First-principles data

monoclinic Al₂Ga₂InAs₄P in Cm, No. 8 by PBE -> volume of the conventional unit cell 481.6 Å³, number of formula units Z 2, volume per atom 24.08 Å³
orthorhombic zirconium orthogermanate in Cmmm, No. 65 by PBEsol -> volume of the conventional unit cell 133.6 Å³, number of formula units Z 2, volume per atom 11.13 Å³
rhombohedral Sc₇NCl₁₂ in R3̄, No. 148 by r²SCAN -> volume of the conventional unit cell (hexagonal axes, 60 atoms) 1279 Å³
hexagonal SnZnY in P6₃/mmc, No. 194 by MACE-MPA-0 (machine-learned potential) -> volume of the conventional unit cell 138.3 Å³, number of formula units Z 2
ZrPtNiZn in I-4m2 by HSE06 -> volume of the conventional unit cell (Z = 2) 123.1 Å³
B2 RhY by PBEsol -> volume of the conventional unit cell 38.67 Å³, number of atoms in the cell 2
monoclinic Ir₂GeSi in P2₁/m, No. 11 by MACE-MPA-0 (machine-learned potential) -> volume of the conventional unit cell 121.1 Å³, number of atoms in the cell 8, volume per atom 15.14 Å³
perovskite BiSrO₃ by r²SCAN -> volume of the conventional unit cell (Z = 4) 310.0 Å³
hexagonal SiSn in P6̄m2, No. 187 by LDA -> volume of the conventional unit cell 103.2 Å³, number of formula units Z 2
monoclinic WNb₃O₈ in C2/m, No. 12 by r²SCAN -> volume of the conventional unit cell 278.0 Å³, number of formula units Z 2
trigonal In₄SeS₃ in P3m1, No. 156 by PBE+D3(BJ) -> volume of the conventional unit cell 217.0 Å³, number of atoms in the cell 8
cubic BiIrY in F4̄3m, No. 216 by r²SCAN -> volume of the conventional unit cell (12 atoms) 295.3 Å³
tetragonal Au₄CsSe₃ in P4/mmm, No. 123 by LDA -> volume of the conventional unit cell (Z = 1) 185.4 Å³
monoclinic NbTa₃O₁₀ in Pm, No. 6 by r²SCAN+D3(BJ) -> volume of the conventional unit cell 193.0 Å³, number of atoms in the cell 14
orthorhombic Cu₃Au in Pmm2, No. 25 by AM05 -> volume of the conventional unit cell 51.82 Å³, number of atoms in the cell 4
hexagonal gallium monosulfide in P6₃mc, No. 186 by PBE+D3(BJ) -> volume of the conventional unit cell 344.3 Å³, number of formula units Z 8, volume per atom 21.52 Å³
rhombohedral In₂AgAu₂Pd in R3m, No. 160 by r²SCAN -> volume of the conventional unit cell (hexagonal axes) 383.0 Å³, number of formula units Z 3, volume per atom 21.28 Å³
L12 MgAg3 in Pm-3m by EAM (force field) -> volume of the conventional unit cell (Z = 1) 72.68 Å³, volume per atom 18.17 Å³
orthorhombic Ni₆SbAs in Cmmm, No. 65 by PET-OMat-S (machine-learned potential) -> volume of the conventional unit cell 196.0 Å³, number of formula units Z 2
cubic arsenic dioxide in Im3̄m, No. 229 by rev-vdW-DF2 -> volume of the conventional unit cell (Z = 12) 425.7 Å³
Ag3VO4 in C2/c by rev-vdW-DF2 -> volume of the conventional unit cell 465.0 Å³, number of formula units Z 4
monoclinic ZnAuNa₂ in C2/m, No. 12 by r²SCAN -> volume of the conventional unit cell (16 atoms) 360.6 Å³
orthorhombic MnPSiO in Pmc2₁, No. 26 by PET-OMat-S (machine-learned potential) -> volume of the conventional unit cell 139.5 Å³, number of atoms in the cell 8
orthorhombic SnPd₄Co₄Ge₃ in Amm2, No. 38 by r²SCAN -> volume of the conventional unit cell 344.4 Å³, number of atoms in the cell 24
NaBeAs in P4/nmm by r²SCAN-L -> volume of the conventional unit cell 102.1 Å³, number of atoms in the cell 6, volume per atom 17.02 Å³
cubic Mo₅V₃ in Im3̄m, No. 229 by TM -> volume of the conventional unit cell (Z = 2) 234.4 Å³, volume per atom 14.65 Å³
tetragonal W₄Ta₅ in I4/mmm, No. 139 by r²SCAN+rVV10 -> volume of the conventional unit cell (18 atoms) 303.1 Å³
tetragonal NiRb₂Br₄Cl₂ in I4/mmm, No. 139 by r²SCAN+U+rVV10 -> volume of the conventional unit cell 497.7 Å³, number of atoms in the cell 18
1T-RhTe2 in P-3m1 by r²SCAN+rVV10 -> volume of the conventional unit cell 71.97 Å³, number of atoms in the cell 3
Ag2CuAlSn in Fmm2 by r²SCAN+D3(BJ) -> volume of the conventional unit cell 1059 Å³, number of formula units Z 12
monoclinic GaZn₂AgO₄ in P2/m, No. 10 by PET-OMat-S (machine-learned potential) -> volume of the conventional unit cell 94.48 Å³, number of formula units Z 1, volume per atom 11.81 Å³
hexagonal RuMo in P6̄m2, No. 187 by PET-OMat-S (machine-learned potential) -> volume of the conventional unit cell (Z = 1) 29.47 Å³